GGA-PBEsol gives CdHg₂ZnS₄ (C2) an average volume per atom of 23.6 Å³ per atom.
HSE gives Si vacancy in ZrSiO4 (I41/amd) (remark: v_Si(0) can rearrange into a lower defect; the host may rearrange around v_Si(0); v_Si can rearrange into a lower defect) a defect magnetic moment μ in the q = 0 state of 2 Bohr magnetons.
r²SCAN gives Ca₃SnO₄ (Amm2) an average volume per atom of 14.8 Å³ per atom.
GGA-PBEsol predicts that Ga₃AlP₄ (Pmm2) has an E_form of -0.45 eV per atom.
HSE predicts that ScAsTe (P4/nmm) has an average volume per atom of 22.0 Å³ per atom.
r²SCAN gives Cu₂Al₅ (I4/mmm) (ε_biax = -2.25% in the (100) plane) an electronic DOS in a window of about ±0.2 eV centered on the Fermi energy of 0.331 states/eV per atom, a strain energy E_s of 6.951 meV/atom and a direction-averaged in-plane stress σ_ip (positive for tension) of -2.878 GPa.
GGA-PBEsol gives a neutral Ag vacancy in Rb₂AgAuH₆ (I4/mmm) (supercell of 40 atoms) a net μ_spin per cell of 1 Bohr magnetons and a largest local spin magnetic moment μ_spin of 0.113 Bohr magnetons.
rSCAN predicts that K₂RuH₆ (P-3m1) (remark: doubtful) has a hole effective mass m_h* harmonically averaged over directions of 8.436 m₀.
MACE-MPA-0 (machine-learned potential) gives La₂P (I4/mmm) a wavenumber of the lowest-lying optical phonon at the Brillouin zone centre (negative if imaginary) of 25.71 cm⁻¹.
HSE predicts that interstitial H in glassy La₁₈.₁₈Si₁₈.₁₈O₆₃.₆₄ (avg. over sites) (remark: this method failed its lab check; a learned potential made the glass) has a (0/+1) charge transition level above the VBM of 5.11 eV, a (0/+1) charge transition level below the CBM of 0.72 eV, a (−1/0) charge transition level above the VBM of 2.43 eV, a (−1/0) charge transition level below the CBM of 3.40 eV, a (−1/+1) charge transition level above the VBM of 3.77 eV and a (−1/+1) charge transition level below the CBM of 2.06 eV.
GGA-PBEsol predicts that Li2MgCdSb2 (P-4m2) has a bulk modulus B_0 of 41 GPa.
r²SCAN predicts that Sc₂SbP (P6₃/mmc) has an average Sc Bader charge of 1.64 e, an average Sb Bader charge of -1.45 e and an average P Bader charge of -1.83 e.
HSE gives CeSn₂S₄ (Cmcm) a computed E_g of 0.00 eV.
r²SCAN, against HSE06's band edges predicts that a Ni atom occupying a Cu lattice site in DyCuOSe (P4/nmm) (remark: 4f levels left out) has a position of the defect's donor level below E_CBM of 1.68 eV, a deepest defect transition level, from the nearer of the VBM and CBM of 0.95 eV and a dopant acceptor ionisation energy from the valence-band edge of 1.45 eV.
r²SCAN predicts that ScCu₂Si₂ (I4/mmm) has a magnitude of e²qQ/h at the Cu site of 3.72 MHz, a highest-frequency Cu NQR line of 1.86 MHz, a principal EFG component V_zz at the Si site of 0.28 ×10²¹ V/m² and a η of the EFG at Si of 0.00.
HSE03 predicts that MgCu4P2 (P42/mnm) (-2.4% biaxial strain in the (001) plane) has an average volume per atom of 13.6 Å³ per atom.
r²SCAN predicts that FeCo₅Ge₃ (P6₃/mcm) has an E_form of 0.01 eV per atom.
HSE gives NiMn₂O₈ (P-3) an electronic contribution to the dielectric constant of 4.31, a refractive index (RI) of 2.08, a birefringence Δn of 0.116, a sub-gap reflectivity R of 0.122 and an optical polarizability of 17.9 Å³ per formula unit.
r²SCAN+rVV10 predicts that Ag₄Hf₃S₈ (P4₃32) has an E_form of -1.09 eV per atom.
GGA-PBEsol gives Ba₂Cu₂BiAs (P-6m2) (at a pressure of 1 GPa) an electronic DOS in a window of about ±0.4 eV centered on the Fermi energy of 0.240 states/eV per atom.
r²SCAN+U gives MnSeO₄·H₂O (C2/c) (300 K) a third-order anharmonic force in classically sampled thermal configurations as a percent of the harmonic force of 18.
r²SCAN with HSE06 band edges predicts that a Mn atom occupying a Pd lattice site in La₂Pd₂O₅ (P4₂/m) (defect formation energy minimized over growth conditions) has a defect formation energy of the 0 charge state for E_F at the valence band edge of 2.37 eV.
r²SCAN+rVV10 predicts that Li(110) on Si3N4(10−10) (β-silicon nitride structure) (remark: this method failed its lab check) has an interface separation energy of 2.85 J/m2, a work of adhesion W_ad (at most 2γ_metal) of 1.10 J/m2 and an equilibrium wetting angle θ_eq of 0 deg.
r²SCAN predicts that La₆PtGa₂ (P-62m) has a principal EFG component V_zz at the Ga site of -0.09 ×10²¹ V/m², a η of the EFG at Ga of 0.00, a magnitude of e²qQ/h at the Ga site of 0.366 MHz and a highest-frequency Ga NQR line of 0.183 MHz.
GGA-PBEsol gives a neutral Fe-on-Al antisite in Fe2Ir4GaAl (P4/mmm) (32-atom cell) an average displacement of first-nearest-neighbor atoms away from the defect site of 0.022 angstrom and a displacement d_max of the most displaced host atom of 0.059 angstrom.
r²SCAN predicts that Na₂GeO₃ (Cmc2₁) (600 K) has a lattice contribution to the thermal conductivity of 2.6 W/(m·K), a lattice thermal conductivity κ_l in the absence of isotopic disorder of 2.6 W/(m·K), a lattice thermal conductivity at a grain size of 100 nm of 2.2 W/(m·K), a lattice contribution to the thermal diffusivity of 0.92 mm²/s, a constant-volume heat capacity of 2.80 MJ/(m³ K) and an anharmonic linewidth/frequency (heat-capacity-weighted, %) of 6.3.
HSE06 with spin–orbit coupling gives electrons in Ga4SnO8 (C2/m) a (S²σ/τ)_max at room temperature of 2.2 ×10¹⁰ W/(m K² s), a (S²σ/τ)_max at T = 600 K of 6.2 ×10¹⁰ W/(m K² s) and a (S²σ/τ)_max at T = 900 K of 11 ×10¹⁰ W/(m K² s).
r²SCAN gives cubic CsPbCl₃ an E_coh of 3.23 eV per atom.
SevenNet-0 (machine-learned potential) gives ScMnPt₂ (P4/mmm) (ε_biax = -1.2% in the (001) plane) a strain energy E_s of 1.459 meV/atom and a direction-averaged in-plane stress σ_ip (positive for tension) of -1.230 GPa.
r²SCAN+rVV10 predicts that the AuSn₄(001) (Ccce)/CaF₂(111) (Fm-3m) interface has a shortest film–substrate distance of 2.86 angstrom and an interface dipole potential of 0.62 eV.
GGA-PBEsol predicts that Nb₈Ni₃Pt (C2/m) has an average volume per atom of 15.5 Å³ per atom.
r²SCAN+U predicts that Ca₃V₅O₁₂ (C2/c) has a ratio of bulk to shear moduli (K/G) of 2.15, a longitudinal sound velocity v_L of 7.43 km/s, a shear-wave speed c_s of 3.98 km/s, an average elastic wave velocity v_m of 4.44 km/s, a Debye temp. of 578 K and a minimum lattice thermal conductivity of 1.6 W/(m·K).